Computed values

Q: What does HSE06 give for a Ca-for-Al substitution adjacent to a Ti-for-Al substitution in corundum (alumina)?
A: The (1-/2-) thermodynamic transition level above the valence band edge is 6.73 eV and the (1-/2-) thermodynamic transition level below the conduction band edge is 1.38 eV.

Task: estimate the r2SCAN result for Ru1 Se5 Y6 (#12).
Answer: dNN(Y–Ru) 2.70 angstrom and dNN(Y–Se) 2.92 angstrom

Q: What does r²SCAN+rVV10 give for orthorhombic MoO3 (100) covered by CdI2-type PdTe2 (0001)?
A: The closest atomic contact across the interface is 3.12 angstrom and the potential step due to the interface dipole is -1.77 eV.

Task: estimate the r2SCAN result for Ca3 Mg9 Rh2 (#71).
Answer: density of states at the Fermi energy 0.53 per eV per atom

Q: What does r²SCAN+rVV10 give for In4 O9 Sc2 (#165)?
A: The crystal density is 6.23 g/cc, the E_hull (compound itself excluded from the hull) is 37 meV per atom and the crystal binding energy relative to isolated atoms is 5.52 eV atom⁻¹.

Task: estimate the r2SCAN result for Al1 Ti1 V6 (#38).
Answer: free-carrier plasma frequency 1.77 eV, square root of the mean-square Fermi velocity 1.55 ×10⁵ m/s, resistivity–mean free path product (ρλ) 27.1 ×10⁻¹⁶ Ω m², smallest intraband plasma frequency 1.38 eV, maximum plasma frequency 1.94 eV and product of bulk resistivity and mean free path (ρ0λ) along the optimal axis 21.2 ×10⁻¹⁶ Ω m²

Q: What does r2SCAN give for La1 P2 Sc1 (#166)?
A: The elastic tensor component C11 is 151 GPa, the elastic tensor component C12 is 47.4 GPa, the elastic tensor component C13 is 57.5 GPa, the elastic tensor component C33 is 147 GPa, the elastic tensor component C44 is 64.6 GPa and the elastic tensor component C14 is 15.4 GPa.

Task: estimate the r2SCAN result for Ba2 Mg1 O3 (#15).
Answer: shear modulus 36.1 GPa, Young's modulus (Y) 93.7 GPa, Poisson's coefficient ν 0.30, crystal density 5.43 g/cc, bulk modulus of elasticity 75.8 GPa and AU 0.47

Task: estimate the r2SCAN result for Cu2 Hf1 P2 (#164).
Answer: enthalpy of formation -0.71 eV atom⁻¹

Q: What does r2SCAN give for Ag1 S1 Y2 (#166)?
A: The mean atomic volume is 23.8 Å³/atom.

Task: estimate the r²SCAN+rVV10 result for Cr1 Pt2 Se6 (#12) (temperature: 300 K).
Answer: wavenumber below which modes carry 50% of the heat in a polycrystal with 100 nm grains 59 cm-1 and wavenumber below which modes carry 90% of the heat in a polycrystal with 100 nm grains 104 cm-1

Q: What does r²SCAN+rVV10 give for Ba1 S3 Sn1 (#62)?
A: The mean atomic volume is 24.4 Å³/atom.

Task: estimate the r2SCAN result for Ca4 Cl1 F1 N2 (#166).
Answer: electron eff. mass (ab plane) 0.60 m₀ and electron m* (∥ c) 0.66 m₀

Task: estimate the r2SCAN result for ScRh3B2 (P6/mmm).
Answer: free-carrier plasma frequency 3.98 eV, square root of the mean-square Fermi velocity 5.09 ×10⁵ m/s, smallest intraband plasma frequency 3.56 eV and maximum plasma frequency 4.70 eV

Q: What does DD-RSH-CAM give for Li on Zn's site in ZnBeGe2N4 (I-4) (remark: further charges may be stable)?
A: The (0/1-) thermodynamic transition level above the valence band edge is 0.98 eV and the (0/1-) thermodynamic transition level below the conduction band edge is 3.38 eV.

Q: What does r²SCAN+rVV10 give for a sheet of MoVSeTe3 (C2/m) (4 layers)?
A: The DOS within ~0.2 eV of EF is 0.603 states/eV per atom.

Q: What does r2SCAN give for Sn3 Y1 (#139)?
A: The Vzz(Y) is 2.59 ×10²¹ V/m² and the asymmetry parameter of the electric field gradient at Y is 0.00.

Q: What does HSE06+D3 give for tin(II) tetrafluoroborate (#126) (remark: with a line 81% as strong at 1069 cm⁻¹)?
A: The HSE06 Raman shift of the most intense line above 50 cm⁻¹ is 792 cm-1.

Task: estimate the r²SCAN+rVV10 result for amorphous Ge0.26As0.3Te0.44 (remark: a learned potential made the glass).
Answer: mass per unit volume 5.205 g/cc, Young's modulus (Y) 24.659 GPa, average atomic coordination 2.820, bond length (mean) 2.599 angstrom and energy of formation from the elements 0.079 eV atom⁻¹

Task: estimate the r²SCAN+rVV10 shifted to the HSE06 gap result for Cu1 La1 S1 Te1 (#166).
Answer: no(589 nm) 3.35 and nc(589 nm) 3.16

Q: What does r2SCAN give for Ni1 Se4 Y5 (#87) (under biaxial strain of +1.6% in the (001) plane)?
A: The mean atomic volume is 24.5 Å³/atom.

Q: What does LDA give for tantalum phosphide (#109) (under biaxial strain of -3% in the (100) plane)?
A: The reflectance at 589 nm is 49.08 %, the refractive index at 589 nm is 4.086, the Im(ñ) at 589 nm is 2.497, the refractive index at 193 nm is 2.580 and the Im(ñ) at 193 nm is 2.627.

Task: estimate the GFN1-xTB (tight binding) result for Ge1 Si1 (#164) (under biaxial strain of +0.75% in the (0001) plane).
Answer: mean atomic volume 23.3 Å³/atom

Q: What does HSE06 give for As4 Ge1 Mg3 Rb2 (#21)?
A: The theoretical electronic band gap is 1.25 eV.

Task: estimate the r2SCAN result for Ni2 Pt1 (#12) (remark: In frozen waves, with the same functional and other k-points, the mode nearest to the one at 222i cm⁻¹ lies at 101, so that frequency is doubtful).
Answer: linear strain along a (%) per 1% increase in volume 0.35, Δb/b (%) per 1% ΔV/V 0.31 and percentage lattice strain Δc/c at 1% volume dilatation 0.34

Q: What does HSE06 give for K1 Sm1 Te2 (#166)?
A: The net magnetic moment μ is 1.25 μ_B/atom.

Task: estimate the r2SCAN result for Co4 In6 Mg1 (#121).
Answer: volume scaling exponent of the magnetic moment 0.86 and bulk modulus of elasticity 80.9 GPa

Q: What does HSE06 with spin–orbit coupling give for p-type transport in Bi1 Cl6 Tl3 (#84)?
A: The Seebeck coefficient (1e+18 cm⁻³ doping, 600 K) is 637 μV K⁻¹, the Seebeck coefficient (1e+19 cm⁻³ doping, 600 K) is 439 μV K⁻¹, the Seebeck coefficient (1e+20 cm⁻³ doping, 600 K) is 248 μV K⁻¹ and the Seebeck coefficient (1e+21 cm⁻³ doping, 600 K) is 89 μV K⁻¹.

Q: What does HSE06 give for Ba1 Pb3 S2 Se4 Sr2 (#5)?
A: The theoretical electronic band gap is 2.22 eV.

Task: estimate the r2SCAN result for the (221) surface of Mn3Ni8Al5 (Pm-3m).
Answer: specific surface energy 2.12 J/m²

Q: What does HSE06 give for a neutral O vacancy (on the site with bonds of Hf 2.14, Hf 2.16, Hf 2.24, Hf 2.25 Å) in HfO2 (monoclinic, charge 0) (remark: this method missed its lab check)?
A: The E_f relative to half a free O2 molecule is 6.48 eV.

Q: What does PET-OMat-S (machine-learned potential) give for P1 Si2 Ti6 (#189)?
A: The isotropic shear modulus μ (Hill approximation) is 86.54 GPa, the VRH Young's modulus is 217.2 GPa, the stiffness matrix element C11 is 270.3 GPa, the stiffness matrix element C12 is 98.63 GPa, the stiffness matrix element C13 is 95.55 GPa and the stiffness matrix element C33 is 216.8 GPa.